Computed values

PET-MAD-S 1.6 (machine-learned potential) predicts that the (11-20) surface of La2PtPd in R-3m (4.2 Å film) has a surface energy σ of 0.95 J m-2.